{"compound": "AuSnBi", "space_group": "#216", "method": "PET-OMat-S (machine-learned potential)", "minimum optical phonon frequency ω_min at the Γ point (imaginary modes negative) [cm⁻¹]": 83.79}
{"compound": "B5PAsSb3", "space_group": "R3m", "system": "+0.75% biaxial strain in the (10-10) plane", "method": "CHGNet 0.3.0 (machine-learned potential)", "minimum optical phonon frequency ω_min at the Γ point (imaginary modes negative) [cm⁻¹]": 46.87}
{"compound": "Z-phase TaCrN", "system": "(100)-plane biaxial strain: +1%, cell clamped out of plane", "method": "DFT-HSE06", "minimum optical phonon frequency ω_min at the Γ point (imaginary modes negative) [cm⁻¹]": 111.4}
{"compound": "Zn7S3Te4", "space_group": "Imm2", "system": "+1.5% shear strain between [001] and [100]", "method": "PET-OMat-S (machine-learned potential)", "minimum optical phonon frequency ω_min at the Γ point (imaginary modes negative) [cm⁻¹]": 36.13}